{"formula": "PbSiGe2", "sg": "No. 25", "case": "under biaxial strain of +1.5% in the (001) plane", "xc": "LAK", "electronic density of states near the Fermi level (within about 0.2 eV) [states/eV per atom]": 0.041}
{"formula": "Nb5Ga", "sg": "No. 65", "xc": "r²SCAN", "shortest Nb–Nb bond length [Å]": 2.78, "shortest Nb–Ga distance [Å]": 2.82}
{"formula": "MgCd3Se4", "sg": "P-43m", "xc": "r²SCAN", "incompressibility [GPa]": 51}
{"formula": "Ti2Ga", "sg": "No. 71", "xc": "r²SCAN", "electronic density of states near the Fermi level (within about 0.2 eV) [states/eV per atom]": 0.600, "⟨vF⟩ [10⁵ m/s]": 2.943, "free-carrier plasma energy averaged over all directions [eV]": 3.243, "orientationally averaged ρλ figure of merit [10⁻¹⁶ Ω m²]": 18.85}